Calculated properties

monoclinic K2MgNp2S6 (space group C2/m)
functional: r2SCAN+rVV10
energy above hull: 30 meV/atom
cohesive energy: 4.66 eV/atom
density: 4.28 g/cm³
formation energy with spin-orbit coupling: -1.728 eV/atom

trigonal Cs3KO8Os2 (space group P-3m1)
functional: r²SCAN
energy above hull: 20 meV/atom
cohesive energy: 4.52 eV/atom
density: 5.20 g/cm³
formation energy with spin-orbit coupling: -1.532 eV/atom

monoclinic O13P3V3Zn (space group P2_1)
functional: r2SCAN+U
energy above hull: 68 meV/atom
density: 3.58 g/cm³

monoclinic Ba6I3N2P (space group C2/m)
functional: r2SCAN+rVV10
energy above hull: 17 meV/atom
cohesive energy: 4.00 eV/atom
density: 5.16 g/cm³
formation energy with spin-orbit coupling: -1.422 eV/atom

trigonal Cs2In4O7 (space group P-31m)
functional: r²SCAN
energy above hull: 21 meV/atom
cohesive energy: 4.11 eV/atom
density: 6.55 g/cm³

C7H6N4O4 (space group P-1)
functional: r2SCAN+rVV10
energy above hull: 545 meV/atom
cohesive energy: 4.75 eV/atom
density: 1.78 g/cm³

monoclinic Br5ClK2Mo (space group C2)
functional: r2SCAN+U+rVV10
energy above hull: 19 meV/atom
density: 3.74 g/cm³

monoclinic gallium selenide (space group C2/m)
functional: r2SCAN+rVV10
energy above hull: 78 meV/atom
cohesive energy: 3.47 eV/atom
density: 4.94 g/cm³
experiment: GaSe (phase not stated): density = 5.03 g/cm³ (298 K)